Computed values

[r2SCAN+rVV10] Fr2PtI6 (Fm-3m): distance to the next valence band = 0.00 eV
[r2SCAN] InRhTiMg (F-43m): distance to the next valence band = 0.00 eV
[r2SCAN+rVV10] C10H28Cl2N2O2S2 (P-1): distance to the next valence band = 0.34 eV
[r2SCAN] V2KRbCs2O7 (C2/m): distance to the next valence band = 0.01 eV
[r2SCAN] AuLiS (Fddd): distance to the next valence band = 0.00 eV
[r2SCAN] sodium yttrium orthosilicate (Pnma): distance to the next valence band = 0.00 eV
[r2SCAN] cesium oxalate (P2_1/c): distance to the next valence band = 0.00 eV
[r2SCAN] NaZn2Se2O7H (Pnma): distance to the next valence band = 0.00 eV
[r2SCAN+rVV10] Ta3SBr6Cl (P3m1): distance to the next valence band = 0.00 eV
[r2SCAN+rVV10] In2MgBa2As4 (C2/m): distance to the next valence band = 1.21 eV
[r2SCAN] Ta2ScCs3O8 (P-3m1): distance to the next valence band = 0.00 eV
[r2SCAN] CaLa2O4 (Pnma): distance to the next valence band = 0.00 eV
[r2SCAN] HoNaGeO4 (Pnma): distance to the next valence band = 0.00 eV
[r2SCAN+U] Sr2CoCO3F5 (P2_1/c): distance to the next valence band = 0.00 eV
[r2SCAN+rVV10] Sr3Pm2UP6 (C2/m): distance to the next valence band = 0.17 eV
[r2SCAN+rVV10] PbN2H6F2 (C2/m): distance to the next valence band = 1.95 eV
[r2SCAN] ZnMgSeS (P3m1): distance to the next valence band = 0.00 eV
[r2SCAN+rVV10] Au2BaGeSe2S2 (C2): distance to the next valence band = 1.13 eV
[r2SCAN+rVV10] PH4Cl (P4/nmm): distance to the next valence band = 0.00 eV
[r2SCAN] LaAsO3 (P2_1/c): distance to the next valence band = 0.00 eV
[r2SCAN] strontium magnesium molybdate (C2/m): distance to the next valence band = 0.03 eV
[r2SCAN+rVV10] C8H18Cl6N10P6 (P-1): distance to the next valence band = 0.00 eV
[r2SCAN+rVV10] C14H6Dy2K2O18 (P-1): distance to the next valence band = 0.13 eV
[r2SCAN] NaScH2P2O8 (Cc): distance to the next valence band = 0.00 eV